Calculated properties

- Sr4PdSe3 (space group R-3m): r2SCANh volume of the unit cell (hexagonal axes) 735.8 Å³, number of formula units Z 3, volume per atom 30.66 Å³
- InAl4As3Bi2 (space group Imm2): r²SCAN volume of the unit cell 547.6 Å³, number of atoms in the cell 20, volume per atom 27.38 Å³
- EuNi5P3 (space group Cmcm): PBE+U volume of the unit cell (36 atoms) 486.7 Å³
- WRu6Si5 (space group Cmmm): HSE06 volume of the unit cell (24 atoms) 306.6 Å³